Simulation summary

1. Mg3Te2Se (space group Cc), holes: HSE06+SOC thermopower S with 1e+18 carriers/cm³ at 300 K 538 μV/K, thermopower S with 1e+19 carriers/cm³ at 300 K 344 μV/K, thermopower S with 1e+20 carriers/cm³ at 300 K 180 μV/K, thermopower S with 1e+21 carriers/cm³ at 300 K 68 μV/K
2. BaLa2ZnS5 (space group I4/mcm), holes: HSE06+SOC thermopower S with 1e+18 carriers/cm³ at 300 K 508 μV/K, thermopower S with 1e+19 carriers/cm³ at 300 K 313 μV/K, thermopower S with 1e+20 carriers/cm³ at 300 K 148 μV/K, thermopower S with 1e+21 carriers/cm³ at 300 K 46 μV/K
3. LaGaTiO5 (space group C2/c), electrons: r2SCAN+SOC thermopower S with 1e+18 carriers/cm³ at 300 K -595 μV/K, thermopower S with 1e+19 carriers/cm³ at 300 K -400 μV/K, thermopower S with 1e+20 carriers/cm³ at 300 K -227 μV/K, thermopower S with 1e+21 carriers/cm³ at 300 K -132 μV/K
4. Ba3Y(BO3)3 (space group R-3), electrons: HSE06+SOC thermopower S with 1e+18 carriers/cm³ at 300 K -489 μV/K, thermopower S with 1e+19 carriers/cm³ at 300 K -309 μV/K, thermopower S with 1e+20 carriers/cm³ at 300 K -185 μV/K, thermopower S with 1e+21 carriers/cm³ at 300 K -69 μV/K
5. Ag2CdSiO4 (space group I-4), holes: r2SCAN+SOC (remark: The undoped crystal's own electrons and holes change the coefficient by 10 μV/K or more up to 10¹⁸ per cm³ at 300 K, up to 10¹⁹ at 600 K and up to 10²⁰ at 900 K, and the second set's often at heavier doping and lower temperature too. Those values, of which some even have their sign reversed, hang on the gap, and on giving electrons and holes the same relaxation time. r2SCAN usually makes a gap too narrow. HSE06 gives these bands a gap of 1.24 eV) thermopower S with 1e+18 carriers/cm³ at 300 K 449 μV/K, thermopower S with 1e+19 carriers/cm³ at 300 K 337 μV/K, thermopower S with 1e+20 carriers/cm³ at 300 K 156 μV/K, thermopower S with 1e+21 carriers/cm³ at 300 K 42 μV/K
6. SbSeS5 (space group P1), holes: HSE06+SOC thermopower S with 1e+18 carriers/cm³ at 300 K 680 μV/K, thermopower S with 1e+19 carriers/cm³ at 300 K 481 μV/K, thermopower S with 1e+20 carriers/cm³ at 300 K 284 μV/K, thermopower S with 1e+21 carriers/cm³ at 300 K 91 μV/K
7. Bi4SnTe7 (space group P-3m1), holes: HSE06+SOC thermopower S with 1e+18 carriers/cm³ at 300 K 111 μV/K, thermopower S with 1e+19 carriers/cm³ at 300 K 229 μV/K, thermopower S with 1e+20 carriers/cm³ at 300 K 106 μV/K
8. Nd(OH)2Cl (space group P21/m), holes: r2SCAN+SOC thermopower S with 1e+18 carriers/cm³ at 300 K 563 μV/K, thermopower S with 1e+19 carriers/cm³ at 300 K 367 μV/K, thermopower S with 1e+20 carriers/cm³ at 300 K 196 μV/K, thermopower S with 1e+21 carriers/cm³ at 300 K 103 μV/K
9. Ca12Al14O33 (space group I-4), holes: HSE06+SOC (remark: The holes are so heavy that they may hop rather than move in bands, which the calculation assumes) thermopower S with 1e+18 carriers/cm³ at 300 K 725 μV/K, thermopower S with 1e+19 carriers/cm³ at 300 K 526 μV/K, thermopower S with 1e+20 carriers/cm³ at 300 K 327 μV/K
10. Nb2PdS5 (space group C2/m), electrons: r2SCAN+SOC (remark: The undoped crystal's own electrons and holes change the coefficient by 10 μV/K or more up to 10²⁰ per cm³ at 300 K, up to 10²¹ at 600 K and up to 10²¹ at 900 K, and the second set's often at heavier doping and lower temperature too. Those values, of which some even have their sign reversed, hang on the overlap, and on giving electrons and holes the same relaxation time. r2SCAN can close a real gap. HSE06 gives these bands no gap) thermopower S with 1e+18 carriers/cm³ at 300 K 9 μV/K, thermopower S with 1e+19 carriers/cm³ at 300 K 8 μV/K, thermopower S with 1e+20 carriers/cm³ at 300 K 5 μV/K, thermopower S with 1e+21 carriers/cm³ at 300 K -27 μV/K
11. BiInO3 (space group Pnma), electrons: r2SCAN+SOC thermopower S with 1e+18 carriers/cm³ at 300 K -537 μV/K, thermopower S with 1e+19 carriers/cm³ at 300 K -341 μV/K, thermopower S with 1e+20 carriers/cm³ at 300 K -167 μV/K, thermopower S with 1e+21 carriers/cm³ at 300 K -70 μV/K
12. SrSnP (space group P4/nmm), holes: r2SCAN+SOC (remark: The undoped crystal's own electrons and holes change the coefficient by 10 μV/K or more up to 10²¹ per cm³ at 300 K, up to 10²¹ at 600 K and up to 10²¹ at 900 K, and the second set's often at heavier doping and lower temperature too. Those values, of which some even have their sign reversed, hang on the overlap, and on giving electrons and holes the same relaxation time. r2SCAN can close a real gap. HSE06 gives these bands no gap) thermopower S with 1e+20 carriers/cm³ at 300 K -3 μV/K, thermopower S with 1e+21 carriers/cm³ at 300 K -5 μV/K
13. β-PbF2, holes: r2SCAN+SOC thermopower S with 1e+18 carriers/cm³ at 300 K 875 μV/K, thermopower S with 1e+19 carriers/cm³ at 300 K 677 μV/K, thermopower S with 1e+20 carriers/cm³ at 300 K 479 μV/K, thermopower S with 1e+21 carriers/cm³ at 300 K 281 μV/K
14. LaPdAs (space group P63/mmc), electrons: r2SCAN+SOC (remark: The undoped crystal's own electrons and holes change the coefficient by 10 μV/K or more up to 10²¹ per cm³ at 300 K, up to 10²¹ at 600 K and up to 10²¹ at 900 K, and the second set's often at heavier doping and lower temperature too. Those values, of which some even have their sign reversed, hang on the overlap, and on giving electrons and holes the same relaxation time. r2SCAN can close a real gap. HSE06 gives these bands no gap) thermopower S with 1e+19 carriers/cm³ at 300 K -9 μV/K, thermopower S with 1e+20 carriers/cm³ at 300 K -16 μV/K, thermopower S with 1e+21 carriers/cm³ at 300 K -44 μV/K
15. Li2CaHfF8 (space group I-4), electrons: r2SCAN+SOC (remark: The electrons are so heavy that they may hop rather than move in bands, which the calculation assumes) thermopower S with 1e+18 carriers/cm³ at 300 K -808 μV/K, thermopower S with 1e+19 carriers/cm³ at 300 K -610 μV/K, thermopower S with 1e+20 carriers/cm³ at 300 K -411 μV/K, thermopower S with 1e+21 carriers/cm³ at 300 K -209 μV/K
16. ordered SrSe0.25S0.75 (space group P4/mmm), holes: HSE06+SOC thermopower S with 1e+18 carriers/cm³ at 300 K 470 μV/K, thermopower S with 1e+19 carriers/cm³ at 300 K 277 μV/K, thermopower S with 1e+20 carriers/cm³ at 300 K 114 μV/K, thermopower S with 1e+21 carriers/cm³ at 300 K 38 μV/K
17. BaBiO2(NO3) (space group Cm), electrons: HSE06+SOC thermopower S with 1e+18 carriers/cm³ at 300 K -619 μV/K, thermopower S with 1e+19 carriers/cm³ at 300 K -421 μV/K, thermopower S with 1e+20 carriers/cm³ at 300 K -228 μV/K, thermopower S with 1e+21 carriers/cm³ at 300 K -73 μV/K
18. ZnInAlSe4 (space group I-4), electrons: r2SCAN+SOC thermopower S with 1e+18 carriers/cm³ at 300 K -286 μV/K, thermopower S with 1e+19 carriers/cm³ at 300 K -116 μV/K, thermopower S with 1e+20 carriers/cm³ at 300 K -32 μV/K
19. Al2Ge2O7 (space group C2/c), electrons: HSE06+SOC thermopower S with 1e+18 carriers/cm³ at 300 K -376 μV/K, thermopower S with 1e+19 carriers/cm³ at 300 K -188 μV/K, thermopower S with 1e+20 carriers/cm³ at 300 K -56 μV/K
20. Ag6SbAsS6 (space group R3), electrons: r2SCAN+SOC thermopower S with 1e+18 carriers/cm³ at 300 K -490 μV/K, thermopower S with 1e+19 carriers/cm³ at 300 K -295 μV/K, thermopower S with 1e+20 carriers/cm³ at 300 K -126 μV/K, thermopower S with 1e+21 carriers/cm³ at 300 K -45 μV/K
21. Ba3InB9O18 (space group P6_3/m), holes: r2SCAN+SOC thermopower S with 1e+18 carriers/cm³ at 300 K 706 μV/K, thermopower S with 1e+19 carriers/cm³ at 300 K 508 μV/K, thermopower S with 1e+20 carriers/cm³ at 300 K 310 μV/K, thermopower S with 1e+21 carriers/cm³ at 300 K 113 μV/K
22. In3AsSe3 (space group Pmn2_1), holes: r2SCAN+SOC (remark: The undoped crystal's own electrons and holes change the coefficient by 10 μV/K or more up to 10¹⁸ per cm³ at 600 K and up to 10¹⁹ at 900 K, and the second set's often at heavier doping and lower temperature too. Those values, of which some even have their sign reversed, hang on the gap, and on giving electrons and holes the same relaxation time. r2SCAN usually makes a gap too narrow. HSE06 gives these bands a gap of 1.01 eV) thermopower S with 1e+18 carriers/cm³ at 300 K 556 μV/K, thermopower S with 1e+19 carriers/cm³ at 300 K 359 μV/K, thermopower S with 1e+20 carriers/cm³ at 300 K 168 μV/K, thermopower S with 1e+21 carriers/cm³ at 300 K 33 μV/K
23. KLiYF5 (space group P2_1/c), electrons: r2SCAN+SOC thermopower S with 1e+18 carriers/cm³ at 300 K -437 μV/K, thermopower S with 1e+19 carriers/cm³ at 300 K -244 μV/K, thermopower S with 1e+20 carriers/cm³ at 300 K -88 μV/K
24. Ge3As2Se6 (space group R-3m), holes: HSE06+SOC thermopower S with 1e+18 carriers/cm³ at 300 K 475 μV/K, thermopower S with 1e+19 carriers/cm³ at 300 K 276 μV/K, thermopower S with 1e+20 carriers/cm³ at 300 K 71 μV/K
25. Ag2Sc2ZrS6 (space group P-31m), holes: HSE06+SOC thermopower S with 1e+18 carriers/cm³ at 300 K 584 μV/K, thermopower S with 1e+19 carriers/cm³ at 300 K 394 μV/K, thermopower S with 1e+20 carriers/cm³ at 300 K 228 μV/K, thermopower S with 1e+21 carriers/cm³ at 300 K 66 μV/K
26. LiCa3SbO6 (space group R-3c), electrons: HSE06+SOC thermopower S with 1e+18 carriers/cm³ at 300 K -387 μV/K, thermopower S with 1e+19 carriers/cm³ at 300 K -198 μV/K, thermopower S with 1e+20 carriers/cm³ at 300 K -61 μV/K
27. MgSnF4 (space group P-1), holes: r2SCAN+SOC thermopower S with 1e+18 carriers/cm³ at 300 K 618 μV/K, thermopower S with 1e+19 carriers/cm³ at 300 K 420 μV/K, thermopower S with 1e+20 carriers/cm³ at 300 K 227 μV/K, thermopower S with 1e+21 carriers/cm³ at 300 K 65 μV/K
28. Sr5Bi2Te2S6 (space group P-3m1), electrons: HSE06+SOC thermopower S with 1e+18 carriers/cm³ at 300 K -298 μV/K, thermopower S with 1e+19 carriers/cm³ at 300 K -106 μV/K, thermopower S with 1e+20 carriers/cm³ at 300 K -35 μV/K
29. Bi2Ge3Te6 (space group R3m), holes: HSE06+SOC thermopower S with 1e+18 carriers/cm³ at 300 K -9 μV/K, thermopower S with 1e+20 carriers/cm³ at 300 K 63 μV/K
30. Bi3GaO6 (space group Cmc2_1), holes: r2SCAN+SOC thermopower S with 1e+18 carriers/cm³ at 300 K 688 μV/K, thermopower S with 1e+19 carriers/cm³ at 300 K 491 μV/K, thermopower S with 1e+20 carriers/cm³ at 300 K 300 μV/K, thermopower S with 1e+21 carriers/cm³ at 300 K 146 μV/K
31. AgCdAlTe3 (space group Cm), holes: r2SCAN+SOC (remark: The undoped crystal's own electrons and holes change the coefficient by 10 μV/K or more up to 10¹⁸ per cm³ at 900 K, and the second set's often at heavier doping and lower temperature too. Those values hang on the gap, and on giving electrons and holes the same relaxation time. r2SCAN usually makes a gap too narrow. HSE06 gives these bands a gap of 1.22 eV) thermopower S with 1e+18 carriers/cm³ at 300 K 483 μV/K, thermopower S with 1e+19 carriers/cm³ at 300 K 294 μV/K, thermopower S with 1e+20 carriers/cm³ at 300 K 135 μV/K, thermopower S with 1e+21 carriers/cm³ at 300 K 23 μV/K
32. Ba3GeO4 (space group Pmn2_1), holes: r2SCAN+SOC thermopower S with 1e+18 carriers/cm³ at 300 K 570 μV/K, thermopower S with 1e+19 carriers/cm³ at 300 K 373 μV/K, thermopower S with 1e+20 carriers/cm³ at 300 K 189 μV/K, thermopower S with 1e+21 carriers/cm³ at 300 K 75 μV/K